DFT results

K2AgCu3F12 (space group Cm) by r²SCAN → states at the Fermi level per eV per atom of its element (Ag 4d) 0.068, states at the Fermi level per eV per atom of its element (Cu 3d) 0.84, states at the Fermi level per eV per atom of its element (F 2p) 0.11
arsenopyrite-type CoSb2 by r²SCAN → states at the Fermi level per eV per atom of its element (Co 3d) 0.18, states at the Fermi level per eV per atom of its element (Sb 5s) 0.007, states at the Fermi level per eV per atom of its element (Sb 5p) 0.065